Calculated properties

RaCa<sub>2</sub>In<sub>6</sub>O<sub>12</sub> [P-6]
functional: r2SCAN shifted to the HSE06 gap
long-wavelength refractive index: 2.00
high-frequency relative permittivity: 3.98
n(589 nm): 2.04
double refraction at long wavelengths: 0.029
optical anisotropy Δn (589 nm): 0.028
Abbe coefficient: 28

NiPdNbTe<sub>3</sub> [P2<sub>1</sub>/m]
functional: r2SCAN+rVV10
interband ε<sub>2</sub> at 3 eV: 12
interband ε<sub>2</sub> at 5 eV: 8.1

Y<sub>2</sub>Ti<sub>4</sub>O<sub>11</sub> [C2/c]
functional: DFT-r2SCAN
effective mass of electrons: 11.00 m_0

C6H8Cl2N4O8 [P21/c]
functional: r2SCAN+rVV10
effective mass of electrons: 15.00 m_0

HfZnGa [P6<sub>3</sub>/mmc], at the lattice parameters of TiZnGa
functional: DFT-r2SCAN
near-Fermi-level density of states (DOS, window half-width ≈ 0.2 eV): 0.263 states/eV per atom

La10MgGa9O30 [P-1]
functional: DFT-r2SCAN
formation energy from the elements: -3.0 eV per atom

Mg12Zn6Ga [R-3]
functional: DFT-r2SCAN
volume-normalised absorption cross-section of a small spherical particle in water over 400–700 nm: 5.1 μm²/μm³
volume-normalised absorption cross-section of a small spherical particle in water over 700–1350 nm: 1.5 μm²/μm³

C<sub>8</sub>H<sub>9</sub>IN<sub>2</sub>O<sub>3</sub> [P-1]
functional: r2SCAN+D3(BJ)
formation energy from the elements: -0.4 eV per atom

Ta<sub>3</sub>Te<sub>2</sub> [I4/mmm]
functional: r2SCAN+rVV10, from the optical spectrum
plasma frequency of the Drude term: 4.25 eV

GeVO<sub>4</sub>(110) [I4<sub>1</sub>md], top layer 2 O, then GeV
functional: r2SCAN+U
sphere-integrated magnetic moment of the topmost vanadium atoms: 0.75 μ_B

KLiPbF6 [P-31c]
functional: DFT-HSE06
calculated direct band gap: 5.72 eV
calculated energy gap including spin-orbit interaction: 5.73 eV
calculated lowest direct bandgap including spin-orbit interaction: 5.73 eV

C15 LaRh<sub>2</sub> [Fd-3m]
functional: DFT-r2SCAN
incompressibility: 146 GPa

SmTl [Pm-3m]
functional: DFT-r2SCAN
shear modulus of elasticity: 19.0 GPa
elastic modulus (E): 51.6 GPa
Poisson's ratio (μ): 0.36
theoretical density: 10.4 g/cm^3
bulk modulus under hydrostatic loading: 60.1 GPa
elastic anisotropy (universal index): 3.5

Co3Ge [Fm-3m]
functional: DFT-r2SCAN
ε<sub>1</sub> at 633 nm: 3.4
imaginary permittivity ε″ at 633 nm: 29

ZrTaNb [I4mm]
functional: DFT-r2SCAN
magnitude of C<sub>Q</sub>(Ta): 1094 MHz
highest-frequency Ta NQR line: 234 MHz
Nb-site V<sub>zz</sub>: 5.69 ×10²¹ V/m²
asymmetry parameter of the electric field gradient at Nb: 0.00
magnitude of C<sub>Q</sub>(Nb): 44.0 MHz
highest-frequency Nb NQR line: 7.34 MHz

Mg<sub>2</sub>ZnO<sub>3</sub> [C2/m]
functional: DFT-HSE06
calculated direct band gap: 5.39 eV

alpha-La<sub>2</sub>S<sub>3</sub>
functional: r2SCAN+rVV10 shifted to the HSE06 gap
long-wavelength refractive index: 2.61
high-frequency relative permittivity: 6.80
n(589 nm): 2.87
double refraction at long wavelengths: 0.031
optical anisotropy Δn (589 nm): 0.057
direct absorption onset at α = 1 μm⁻¹: 2.22 eV
experiment: La2S3 (γ, Th3P4-defect structure, I-43d): refractive index = 2.8 (at 550 nm), electronic permittivity = 7

C<sub>3</sub>H<sub>10</sub>Cl<sub>2</sub>N<sub>2</sub>O<sub>4</sub> [P-1]
functional: DFT (LDA)
harmonic mean of the directional hole effective masses: 3.594 m_0

Ni<sub>2</sub>Si<sub>3</sub>(10-13) [P6<sub>3</sub>/mmc]
functional: DFT-r2SCAN
H<sub>2</sub>O adsorption energy ΔE<sub>ads</sub> in the molecular state from r2SCAN: -0.70 eV

Be<sub>3</sub>Fe<sub>4</sub>Si<sub>3</sub>O<sub>12</sub>Se [P2]
functional: DFT-HSE06
calculated direct band gap: 3.73 eV

Y<sub>2</sub>Rh<sub>2</sub>Al [C2/c]
functional: DFT-r2SCAN
unscreened Drude plasma frequency ħω_p: 2.53 eV
unscreened plasma energy (minimum over polarisation directions): 1.82 eV
ħω of the lowest plasmon: 13.37 eV
Q<sub>LSP</sub> (−ε′/ε″) at 633 nm: 0.04
solar absorptance of an opaque sample: 43 %
luminous transmittance of a 10 nm thick film: 27 %

VSF<sub>3</sub> [P2<sub>1</sub>/c]
functional: r2SCAN+U
magnitude of C<sub>Q</sub>(S): 42.6 MHz
highest-frequency S NQR line: 21.6 MHz

SrNi6P2 [Cmmm]
functional: DFT-r2SCAN
stiffness coefficient c<sub>11</sub>: 161 GPa
stiffness coefficient c<sub>12</sub>: 90.7 GPa
stiffness coefficient c<sub>13</sub>: 89.3 GPa
stiffness coefficient c<sub>22</sub>: 92.6 GPa
stiffness coefficient c<sub>23</sub>: 95.3 GPa
stiffness coefficient c<sub>33</sub>: 121 GPa

Ba2TeSe [Pmmn], electrons
functional: HSE06 + spin-orbit coupling
thermoelectric power (TEP) at 600 K with doping of 1e+18 per cubic centimetre: -579 μV/K
thermoelectric power (TEP) at 600 K with doping of 1e+19 per cubic centimetre: -382 μV/K
thermoelectric power (TEP) at 600 K with doping of 1e+20 per cubic centimetre: -194 μV/K
thermoelectric power (TEP) at 600 K with doping of 1e+21 per cubic centimetre: -59 μV/K